Simulation summary

Task: estimate the vdW-DF3-opt1 result for AsCaGeRu2 in I4mm, #107.
Answer: electronic density of states near the Fermi level (within about 0.2 eV) 0.554 states/eV per atom

Q: What does r2SCAN meta-GGA give for Ca4Pd2Al3 in C2/m?
A: The formation energy per atom is -0.5 eV per atom.

Q: What does r2SCAN meta-GGA give for interstitial hydrogen (H_i) in B8Rh18SnZn10 in P4/mbm, #127?
A: The relaxation volume of one H interstitial is 3.9 Å^3 and the change in total magnetic moment of the cell on adding one H atom is 0.00 μB.

Task: estimate the LDA (VWN) result for S2V in R-3m, #166 ((0001) biaxial strain, ε_∥ = +1.6%, ε_⊥ = 0).
Answer: net magnetization 0.0 μB per atom

Q: What does B3LYP give for cubic BH4Rb in F-43m, #216?
A: The shear modulus of a randomly oriented polycrystal is 6.81 GPa, the isotropic Young's modulus is 17.1 GPa, the isotropic Poisson's ratio is 0.252, the elastic constant C11 is 25.1 GPa, the elastic constant C12 is 4.7 GPa and the elastic constant C13 is 4.7 GPa.

Q: What does r2SCAN meta-GGA give for Al2BLaRu2 in P4/mmm, #123?
A: The Drude plasma frequency is 3.1 eV, the rms Fermi velocity is 0.43 ×10⁶ m/s, the electronic density of states N(E_F) for both spin directions is 0.32 per eV per atom, the electron–phonon coupling constant λ is 0.23, the electron–phonon transport coupling constant λ_tr is 0.25 and the phonon energy at which the cumulative transport electron-phonon coupling reaches half its total is 18 meV.

Task: estimate the SevenNet-0+D3(BJ) (machine-learned potential) result for Al4Br6CO in R3m, #160 (remark: without LO-TO splitting).
Answer: highest Γ-point phonon frequency 2182 1/cm

Task: estimate the r²SCAN+rVV10 result for GaN2Sc in Pmmn, #59 (remark: doubtful: it includes the strain energy of another functional's geometry).
Answer: formation energy per atom -1.3 eV per atom

Q: What does r2SCAN meta-GGA give for NiRhTi6 in I4/mmm, #139?
A: The closest Ti–Ni contact distance is 2.64 angstrom, the closest Ti–Rh contact distance is 2.64 angstrom and the Ti–Ti nearest-neighbor distance is 2.81 angstrom.

Task: estimate the HSE06+SOC result for electrons in BaAg2SnTeS3 in P1.
Answer: Seebeck coefficient at room temperature and a carrier concentration of 1e+18 cm⁻³ -342 μV/K, Seebeck coefficient at room temperature and a carrier concentration of 1e+19 cm⁻³ -162 μV/K, Seebeck coefficient at room temperature and a carrier concentration of 1e+20 cm⁻³ -72 μV/K and Seebeck coefficient at room temperature and a carrier concentration of 1e+21 cm⁻³ -51 μV/K

Task: estimate the r2SCAN meta-GGA result for CuPd2Zn in Fm-3m, #225.
Answer: D(E_F) 0.16 per eV per atom

Q: What does r2SCAN meta-GGA give for Ca12Zn6Sn in Im-3?
A: The ε_1 at 633 nm is -9.1 and the imaginary dielectric function ε_2(633 nm) is 9.9.

Task: estimate the r²SCAN+rVV10 shifted to the HSE06 gap result for BaCl4Li2 in I-42d, #122.
Answer: refractive index in the long-wavelength limit 1.67, high-frequency relative permittivity 2.77, 589 nm refractive index 1.69, double refraction at long wavelengths 0.005, birefringence at a wavelength of 589 nm 0.006 and constringence 48

Q: What does HISS give for a (100) slab of FH3K2Mg in Immm, #71 (film 9.9 angstroms in thickness)?
A: The surface EA is 0.8 eV.

Q: What does r2SCAN meta-GGA give for S4Y2Zn thiospinel?
A: The yttrium electric field gradient (V_zz) is 2.03 ×10²¹ V/m², the η of the EFG at Y is 0.00, the zinc electric field gradient (V_zz) is 0.00 ×10²¹ V/m², the sulfur electric field gradient (V_zz) is 6.86 ×10²¹ V/m², the η of the EFG at S is 0.00 and the S NQCC (absolute value) is 11.5 MHz.

Q: What does r2SCAN meta-GGA give for As2CrHf in P-3m1, #164 ((0001) plane strained biaxially by +2%)?
A: The a is 3.782 angstrom, the unit-cell edge length c is 6.119 angstrom, the D_calc is 8.332 g/cm3, the mean NN distance is 2.632 angstrom, the shortest Cr nearest-neighbour distance is 2.596 angstrom and the maximum distance from Cr to its first-shell neighbors is 2.596 angstrom.